With mBEEF, we obtain for KAcPH (space group P4/nmm) a volume of the unit cell of 184.6 Å³, a number of formula units Z of 2 and a volume per atom of 23.07 Å³.
With r2SCAN+rVV10, we obtain for monoclinic Hg2ZnS3 (space group Cc, #9) a volume of the unit cell of 557.8 Å³, a number of atoms in the cell of 24 and a volume per atom of 23.24 Å³.
With DFT (r2SCAN), we obtain for orthorhombic GdFe4Ga2Al6 (space group Immm, #71) a volume of the unit cell of 380.1 Å³ and a number of atoms in the cell of 26.
Calculations on V2WSi3Ge3 (space group C2) with MACE-MPA-0 (machine-learned potential) yield a volume of the unit cell of 248.0 Å³ and a number of atoms in the cell of 18.
Calculations on Pt7Cu (space group Fm-3m) with hybrid DFT (HSE06) yield a volume of the unit cell (Z = 4) of 472.0 Å³.
With PET-OMat-S (machine-learned potential), we obtain for tetragonal lanthanum copper oxyselenide (LaCuOSe) (space group P4/nmm, #129) a volume of the unit cell of 145.8 Å³, a number of formula units Z of 2 and a volume per atom of 18.23 Å³.
Calculations on monoclinic HfZrI8 (space group P2, #3) with PBE+D3(BJ) yield a volume of the unit cell of 397.7 Å³, a number of formula units Z of 1 and a volume per atom of 39.77 Å³.
Calculations on trigonal Pt2Al3 (space group P-3m1, #164) with TPSS yield a volume of the unit cell (5 atoms) of 80.52 Å³.
With DFT (r2SCAN), we obtain for calcite-type aluminium orthoborate a volume of the unit cell (hexagonal axes, Z = 6) of 237.4 Å³ and a volume per atom of 7.914 Å³.
With r2SCAN+rVV10, we obtain for tetragonal NiSn2Te3 (space group P4/mmm, #123) a volume of the unit cell (6 atoms) of 171.4 Å³ and a volume per atom of 28.56 Å³.
Calculations on trigonal SiP2O6F2 (space group P-3, #147) with r2SCAN+D3(BJ) yield a volume of the unit cell of 122.9 Å³, a number of formula units Z of 1 and a volume per atom of 11.17 Å³.
With DFT (PBE), we obtain for monoclinic Cs2Fe2Cl3I3 (space group Cm, #8) a volume of the unit cell of 715.0 Å³ and a number of atoms in the cell of 20.